Computed values

We ran DFT-r2SCAN on the 189Os Mössbauer spectrum of TmOs2 in P63/mmc and found that its mean IS (rel. to Ir-189 source) is -1.40 mm/s.

We ran DFT-r2SCAN on osmium-189 Mössbauer spectra of Rb2PaOs3O12 in C2 and found that its mean IS (rel. to Ir-189 source) is -0.61 mm/s.